Computed values

Task: estimate the r2SCAN meta-GGA result for Ba2Au3Sn4Ge (P-4m2).
Answer: volume 26.5 Å³ per atom

Task: estimate the PBEsol+D3 result for In4PAsBi2 (Amm2).
Answer: volume 31.9 Å³ per atom

Task: estimate the r2SCAN+rVV10 result for InSn2S4 (C2/m).
Answer: volume 24.3 Å³ per atom

Task: estimate the mBEEF result for CaHfNi2 (P4/mmm).
Answer: volume 17.9 Å³ per atom